DFT results

Task: estimate the r2SCAN result for Pd3In7 [Im-3m].
Answer: conventional cell volume 858.0 Å³ and number of atoms in the cell 40

Task: estimate the r2SCAN result for La2RuPd [Fm-3m].
Answer: cell volume 374.8 Å³ and number of formula units Z 4

Task: estimate the r2SCAN result for TaMg4N4 [#14].
Answer: volume of the conventional unit cell (36 atoms) 432.4 Å³

Task: estimate the r2SCAN result for GaY2As [#63].
Answer: conventional cell volume 392.5 Å³, number of formula units Z 4 and volume per atom 24.53 Å³

Q: What does PBEsol give for aluminum tantalate [#15]?
A: The unit-cell volume (Z = 4) is 226.6 Å³.

Q: What does r2SCAN give for BiCuS2 [#166]?
A: The unit cell volume (hexagonal axes) is 238.0 Å³, the number of atoms in the cell is 12 and the volume per atom is 19.84 Å³.

Task: estimate the LDA result for Au2Ba [#191].
Answer: unit cell volume (3 atoms) 78.53 Å³

Q: What does HSE03 give for A15 V3Pt [Pm-3n]?
A: The volume of the unit cell (Z = 2) is 108.3 Å³ and the volume per atom is 13.54 Å³.

Task: estimate the PET-MAD-S 1.6 (machine-learned potential) result for WNb [#221].
Answer: cell volume V (Z = 1) 34.07 Å³

Task: estimate the GFN1-xTB (tight binding) result for GaInP2 [#31].
Answer: unit-cell volume 192.1 Å³ and number of atoms in the cell 8

Q: What does GFN1-xTB (tight binding) give for InGa4AlAs6 [P3m1]?
A: The volume of the unit cell is 284.9 Å³ and the number of atoms in the cell is 12.

Task: estimate the r2SCAN result for Mg2AgGa7 [P-4m2].
Answer: conventional cell volume (10 atoms) 189.4 Å³ and volume per atom 18.94 Å³

Q: What does PET-MAD-S 1.6 (machine-learned potential) give for YRu3Si2 [P6/mmm]?
A: The unit cell volume is 95.14 Å³, the number of atoms in the cell is 6 and the volume per atom is 15.86 Å³.

Task: estimate the r2SCAN+U result for Sr2NdFeO5 [Ima2].
Answer: cell volume V 524.9 Å³ and number of atoms in the cell 36

Task: estimate the PBEsol result for ZnZr5 [#123].
Answer: unit cell volume 125.3 Å³ and number of atoms in the cell 6

Task: estimate the r2SCAN result for elpasolite Cs2NaLaF6 [Fm-3m].
Answer: unit-cell volume 791.6 Å³ and number of formula units Z 4

Task: estimate the r2SCAN+rVV10 result for AuFeK2Br6 [#2].
Answer: unit cell volume 577.8 Å³ and number of formula units Z 2

Task: estimate the r2SCAN result for wolframite-type manganese molybdate [#13].
Answer: volume of the unit cell (Z = 2) 134.3 Å³ and volume per atom 11.19 Å³

Task: estimate the r2SCAN result for CaTeO3 [Pnma].
Answer: conventional cell volume 302.2 Å³ and number of atoms in the cell 20

Q: What does r2SCAN give for pyrolusite (manganese dioxide)?
A: The unit cell volume is 54.96 Å³ and the number of atoms in the cell is 6.

Q: What does r2SCAN+U give for U3InRb4O12 [#139]?
A: The unit-cell volume is 632.4 Å³ and the number of atoms in the cell is 40.

Q: What does HSE06 give for MgBeAlSi2P5 [P1]?
A: The conventional cell volume (Z = 4) is 762.4 Å³ and the volume per atom is 19.06 Å³.

Task: estimate the SCAN result for η-AuSn4 [Ccce].
Answer: cell volume (Z = 4) 501.8 Å³

Task: estimate the HSE06 result for MoTi2Nb2Ta [#65].
Answer: volume of the conventional unit cell (12 atoms) 205.9 Å³ and volume per atom 17.16 Å³